monoclinic hafnium tungstate (HfW2O8) [C2/c], wavelength: 193, thickness: 1200, diameter: 40, bias: 3, gap: HSE06, bands: semilocal by a photodiode's simulation (drift-diffusion, with HSE06's gap and AMSET on r2SCAN's bands) => photodiode cut-off frequency 1.95 GHz, QE (λ = 193 nm) 100 %, bandwidth × quantum efficiency 1.95 GHz, saturation current density J_sat 332.0 A/cm²